Crystal	Space group	Functional	Result
SrCdO2	P3121, No. 152	DFT-LDA	cell volume (Z = 3) 203.6 Å³; volume per atom 16.96 Å³
AgInGa5	P4/mmm	HSE06 hybrid DFT	cell volume 142.6 Å³; number of atoms in the cell 7; volume per atom 20.37 Å³
La2SbH3	P-3m1	HSEsol	cell volume 107.2 Å³; number of formula units Z 1
Na3Cr4Co5O16	P1	PBE+U	cell volume (Z = 1) 301.3 Å³